First-principles data

Within r2SCAN, NdScO3 [P6_3cm] is found to have a unit cell volume of 434.1 Å³, a number of formula units Z of 6 and a volume per atom of 14.47 Å³.
Within r2SCAN, TaCoAu [I4mm] is found to have a unit cell volume of 91.02 Å³ and a number of formula units Z of 2.